When cubic ordered Mn3In0.5Ga0.5C [Fm-3m] (-1% uniaxial strain along [001]) is calculated with PET-OMat-S (machine-learned potential), the lowest zone-centre optic mode frequency (negative when imaginary) is 121.9 cm^-1.

We ran PBEsol on V2Ir3Al [P4/mmm] and found that its lowest zone-centre optic mode frequency (negative when imaginary) is 79.07 cm^-1.